the La-Al-Sn compound La3Al2Sn2 (space group Immm) was studied in Meep, on r2SCAN+rVV10, where its wire-grid polarisation extinction ratio for 248 nm light equals 28.4 dB and its WGP transmittance at 248 nm equals 46 %. Within Meep, on r2SCAN, the Hf-Co-Al compound HfCoAl2 (space group Cmcm) is found to have a wire-grid polarisation extinction ratio for 248 nm light of 32.6 dB and a WGP transmittance at 248 nm of 45 %. Sc8As4S3 (space group C2/m) (gap: HSE06, wavelength: 248, period: 100, width: 30, height: 150) was studied in an index that was given by hand (remark: with an index that was given by hand), where its wire-grid polarisation extinction ratio for 248 nm light equals 25.6 dB, its WGP transmittance at 248 nm equals 45 %, its n_film(248 nm) equals 1.82 and its 248 nm k value of the film equals 2.08. Cu2Pd3O8 (copper palladium oxide) (space group Pmn21) was studied in Meep, on r2SCAN+U with the gap of HSE06, where its wire-grid polarisation extinction ratio for 248 nm light equals 39.9 dB and its WGP transmittance at 248 nm equals 42 %.